First-principles data

According to PBEsol+SOC, Co2Cu3Mo (P-6m2) (cell parameters taken from MoRu3Co2) has a magnetic moment of 0.59 μ_B/atom.
According to r²SCAN, FeK2C4O4 (Fddd) has a V_zz(C) of -5.62 ×10²¹ V/m², an EFG asymmetry parameter η at the C site of 0.12, a V_zz(O) of 2.70 ×10²¹ V/m², an EFG asymmetry parameter η at the O site of 0.31, an O quadrupolar coupling magnitude of 1.67 MHz and a maximum oxygen nuclear quadrupole resonance (NQR) frequency of 0.493 MHz.
At the r²SCAN level, SrHg3Ti4O12 (R3) shows a volume per atom of 11.6 Å3/atom.
According to a hydrogen-like model (on r²SCAN+rVV10's band mass), interstitial F in BiSb3Te6 (R-3m) (remark: a hydrogen-like estimate) has an acceptor ionization energy ΔE_A from the valence band edge of 0.00 eV and a deepest defect level measured from the nearest band edge of 0.00 eV.
According to r²SCAN+rVV10 with HSE06 band edges, an Al-for-Sn substitution in Sn2ZnMgAs4 (I-4) (Wyckoff position 2d (0, 0.5, 0.75)) has a (0/-) acceptor level above the valence band of 0.02 eV and a (0/-) acceptor level below the conduction band of 0.95 eV.
At the r²SCAN level, La3Cu2Au4 (C2/m) shows a perceptual lightness L* of 77, a CIELAB red-green coordinate a* of 14, a b* coordinate in CIELAB colour space of 9 and a chroma (C*_ab) of 17.
At the r²SCAN level, La2Ni3Ru (R-3m) shows a Drude plasma frequency of 3.18 eV, a Fermi-surface rms average of v_F of 3.23 ×10⁵ m/s, a resistivity–mean free path product (ρλ) of 16.2 ×10⁻¹⁶ Ω m², a minimum plasma frequency of 3.00 eV, a maximum plasma energy ħω_p of 3.51 eV and a resistivity scaling figure of merit ρλ for the best axis of 13.1 ×10⁻¹⁶ Ω m².
At the r²SCAN+U shifted to the HSE06 gap level, Ni2CaO4 (C2/m) shows a refractive index (589 nm, 25° from c) of 2.58, a n (E ∥ b, λ = 589 nm) of 2.78 and an index of refraction at 589 nm along a principal axis tilted 13° from a of 2.91.
At the r²SCAN level, Au14CrSb (Amm2) shows a density of states at the Fermi energy including spin-orbit interaction of 0.31 per eV per atom.
According to r²SCAN+rVV10 shifted to the HSE06 gap, Sn2K2CsCl7 (Imm2) has a refractive index along the a axis at 589 nm of 2.16, a n (E ∥ b, λ = 589 nm) of 1.98 and a n_c(589 nm) of 1.87.
According to r²SCAN, Ga2PtCa (Cmcm) has an imaginary part of the interband dielectric function at 0.5 eV of 32, an imaginary part of the interband dielectric function at 0.75 eV of 31, an imaginary part of the interband dielectric function at 1 eV of 30, an imaginary part of the interband dielectric function at 1.25 eV of 22, an imaginary part of the interband dielectric function at 1.5 eV of 18 and an imaginary part of the interband dielectric function at 2 eV of 15.
According to r²SCAN+U, CrTi3Sb2(PO4)6 (P1) has a volume per atom of 13.0 Å3/atom.
According to r²SCAN, CdMg3Ba2 (P63/mmc) has a V_zz(Ba) of 2.17 ×10²¹ V/m², an EFG asymmetry parameter η at the Ba site of 0.00, a Ba quadrupolar coupling magnitude of 12.4 MHz, a maximum barium nuclear quadrupole resonance (NQR) frequency of 6.18 MHz, a V_zz(Mg) of -0.06 ×10²¹ V/m² and an EFG asymmetry parameter η at the Mg site of 0.49.
According to r²SCAN+U, Ba2MnTaO6 (I4/mmm) (at 600 K) has a frequency at 50% cumulative lattice thermal conductivity of 74 cm⁻¹ and a frequency at 90% cumulative lattice thermal conductivity of 303 cm⁻¹.
According to HISS, ZnLaSi (I41md) has a lowest q = 0 optical phonon frequency ν_opt (minus sign if imaginary) of 99.77 cm⁻¹.
At the HISS level, CaAuZn2Si (I4mm) (-1.2% uniaxial strain along [100]) shows a lowest q = 0 optical phonon frequency ν_opt (minus sign if imaginary) of 93.98 cm⁻¹.